## In$_{4}$Se$_{5}$S in C2/m, no. 12
r2SCANh results
net magnetic moment: 0.00 μB/formula unit

## Y$_{2}$GaAl$_{5}$ in Amm2, no. 38
r2SCAN meta-GGA results
total spin moment per formula unit: 0.00 μB

## Ba$_{7}$Hf(BO$_{3}$)$_{6}$ in R-3, no. 148
r2SCAN meta-GGA results
total magnetic moment per formula unit: 0.00 μB

## NiCo$_{6}$Al in P4/mmm, no. 123
DFT (PBEsol) results
remark: another spin order may be lower
net magnetic moment per f.u.: 9.08 μB

## TiNi$_{4}$Pt in F-43m, no. 216
r2SCAN meta-GGA results
magnetic moment: 1.3 μB per formula unit

## beta-LaB$_{5}$O$_{9}$
r2SCAN meta-GGA results
net magnetic moment per f.u.: 0.00 μB

## Rb4HfO4 in P-1
r2SCAN meta-GGA results
total magnetic moment per formula unit: 0.00 μB

## Ba$_{5}$Ca$_{3}$Nb$_{9}$O$_{27}$ in Cm, no. 8
r2SCAN meta-GGA results
total magnetic moment: 0.00 μB per formula unit

## NbV$_{2}$MoO$_{6}$ in R3, no. 146
PW91 results
remark: doubtful; another spin order may be lower
net magnetic moment: 2.39 μB per formula unit

## ZnWN$_{2}$ in P6$_{3}$/mmc, no. 194
r2SCAN+rVV10 results
net magnetic moment per f.u.: 0.00 μB

## Ti$_{5}$Ag$_{3}$ in P-4m2, no. 115
r2SCAN+SOC results
remark: another spin order may be lower
net magnetic moment per f.u.: 2.96 μB

## BaMo$_{2}$N$_{4}$ in I422, no. 97
r2SCAN meta-GGA results
magnetic moment per formula unit: 0.00 μB

## Ag$_{3}$Hg$_{2}$AsI$_{4}$ in I-4m2, no. 119
r2SCAN meta-GGA results
total magnetic moment: 0.00 μB per formula unit

## anticotunnite Cs$_{2}$Se
r2SCAN meta-GGA results
net magnetic moment per f.u.: 0.00 μB

## Co$_{2}$IrSi$_{2}$ in P3m1, no. 156
BEEF-vdW results
remark: another spin order may be lower
net magnetic moment: 1.02 μB/formula unit

## Fe5CoPd2Pt2 in Pmm2
r2SCAN meta-GGA results
remark: another spin order may be lower
total spin moment: 18.97 μB per formula unit

## CuP$_{2}$MoSe$_{6}$ in C2, no. 5
r2SCAN+rVV10 results
remark: another spin order may be lower
magnetic moment: 3.0 μB/formula unit

## Pt$_{4}$Zn$_{2}$Si in P4/mmm, no. 123
r2SCAN meta-GGA results
total magnetic moment: 0.00 μB per formula unit

## Pd$_{2}$Ge in I4/mmm, no. 139
r2SCAN meta-GGA results
magnetic moment: 0.00 μB/formula unit

## NiO in R-3m, no. 166
MS2 results
net moment per formula unit: 0.00 μB

## Ni$_{2}$ZrTiO$_{6}$ in R3, no. 146
PBEsol+SOC results
remark: another spin order may be lower
net moment per formula unit: 3.99 μB

## VCl$_{2}$I in Cmcm, no. 63
r2SCAN+rVV10 results
remark: another spin order may be lower
magnetic moment: 2.0 μB/formula unit

## USbSe in P4/nmm, no. 129
PBEsol+SOC results
net magnetic moment per f.u.: 2.07 μB

## PdSb$_{5}$ in P-3m1, no. 164
DFT-LDA results
magnetic moment: 0.00 μB/formula unit

## Y$_{3}$VCo$_{8}$ in R3m, no. 160
r2SCAN meta-GGA results
net moment per formula unit: 8.88 μB

## FeSbO$_{2}$F$_{2}$ in C2/c, no. 15
r2SCAN+U results
total magnetic moment: 0.00 μB per formula unit

## V$_{2}$CO$_{2}$ in I-4m2, no. 119
PBE+D3(BJ) results
remark: another spin order may be lower
magnetic moment: 0.71 μB/formula unit

## NiPt$_{2}$ in Fm-3m, no. 225
DFT-LDA results
remark: doubtful; another spin order may be lower
magnetic moment: 1.25 μB/formula unit

## Li$_{4}$Fe$_{3}$O$_{7}$ in C2/m, no. 12
r2SCAN+U results
magnetic moment: 4.00 μB/formula unit

## Hf$_{3}$HgB$_{4}$Bi in P3m1, no. 156
r2SCAN meta-GGA results
net moment per formula unit: 0.00 μB

## Pd$_{2}$CoNi in P3m1, no. 156
revTPSS results
remark: another spin order may be lower
total magnetic moment: 3.24 μB per formula unit

## ThRh$_{2}$B$_{2}$C in I4/mmm, no. 139
r2SCAN meta-GGA results
magnetic moment: 0.00 μB/formula unit